[r2SCAN] mercury germanide (Hg3Ge23) (Pm-3n): net magnetisation = 0.00 μB per formula unit
[r2SCAN+rVV10] AgPN2 (I-42d): total magnetic moment = 0.00 μB/formula unit
[HSE06] NaGaO2 (R-3m): magnetic moment = 0.00 μB per formula unit
[r2SCAN+rVV10] chalcopyrite cadmium tin phosphide (I-42d): net magnetic moment = 0.00 μB/formula unit
[r2SCAN] ZrTaSiBO8 (I-4m2): net magnetic moment = 0.00 μB per formula unit
[r2SCAN+U] Tl-1212 TlBa2YCu2O7: net magnetic moment = 0.00 μB per formula unit
[r2SCAN] Ni6Pd (R-3): net moment per formula unit = 4.90 μB
[HSE06+D3] Ag2HgGeTe2Se2 (C2): magnetic moment = 0.00 μB per formula unit
[r2SCAN] NdZrH4 (P4/mmm) (remark: 4f moments left out): total spin moment per formula unit = 0.00 μB
[PBE] Sr5Al9 (R-3m): magnetic moment = 0.00 μB/formula unit
[PBEsol] Sr2Fe2BiPN (Cm): magnetic moment = 0.14 μB/formula unit
[r2SCAN] indium manganese fluoride (InMnF4) (I4/mcm) (remark: another spin order may be lower): magnetic moment = 4.00 μB per formula unit
[rev-vdW-DF2] Li(NH3)I (Cmc2_1): magnetic moment = 0.00 μB/formula unit
[r2SCAN] LiSc4Ru3 (P4/mmm): net magnetic moment = 0.00 μB/formula unit
[r2SCAN+U] silver chromium fluoride (AgCrF4) (P2_1/c): net moment per formula unit = 0.00 μB
[r2SCAN] CaRu2SiC (Cmcm): magnetic moment = 0.00 μB/formula unit